Computed values

r2SCAN+rVV10 shifted to the HSE06 gap predicts that NaSb2 [C2/m, monoclinic] has a calculated onset–gap separation (E_onset − E_gap) of 0.59 eV, a photon energy at which the direct absorption coefficient reaches 10 μm⁻¹ of 1.33 eV, an α_direct at λ = 589 nm of 49 per μm and an ideal solar cell efficiency for a 0.5 μm thick absorber with direct absorption only of 4.3 %. r2SCAN+rVV10 shifted to the HSE06 gap gives RbSb2S4 [P-1] a calculated onset–gap separation (E_onset − E_gap) of 0.56 eV, a photon energy at which the direct absorption coefficient reaches 10 μm⁻¹ of 2.72 eV, an α_direct at λ = 589 nm of 0.00 per μm and an ideal solar cell efficiency for a 0.5 μm thick absorber with direct absorption only of 10.6 %. r2SCAN+rVV10 shifted to the HSE06 gap gives PtKCs2O2 [Pnnm, orthorhombic] a calculated onset–gap separation (E_onset − E_gap) of 0.04 eV, a photon energy at which the direct absorption coefficient reaches 10 μm⁻¹ of 1.47 eV, an α_direct at λ = 589 nm of 0.00 per μm and an ideal solar cell efficiency for a 0.5 μm thick absorber with direct absorption only of 13.2 %. r2SCAN+U shifted to the HSE06 gap predicts that CrBaRbO4 [Pnma, orthorhombic] has a calculated onset–gap separation (E_onset − E_gap) of 0.23 eV, a photon energy at which the direct absorption coefficient reaches 10 μm⁻¹ of 4.06 eV, an α_direct at λ = 589 nm of 0.00 per μm and an ideal solar cell efficiency for a 0.5 μm thick absorber with direct absorption only of 8.7 %.